## ThMnPo3 [Cmcm, No. 63]
r2SCAN+rVV10 results
density: 9.50 g/cm³
energy above competing phases: -15 meV/atom
cohesive energy: 4.20 eV/atom

## ScMoGe [Pnma, No. 62]
r²SCAN results
density: 6.77 g/cm³
energy above competing phases: -5 meV/atom
cohesive energy: 5.12 eV/atom
states at Fermi level: 0.45 per eV per atom

## LiBeB5As [C2/m]
r2SCAN+rVV10 results
density: 3.20 g/cm³
energy above competing phases: 51 meV/atom
cohesive energy: 5.24 eV/atom

## Ir3Pt19Cu2Si12 [P-42m, No. 111]
r²SCAN results
density: 14.43 g/cm³
energy above competing phases: 20 meV/atom
cohesive energy: 6.08 eV/atom
states at Fermi level: 0.24 per eV per atom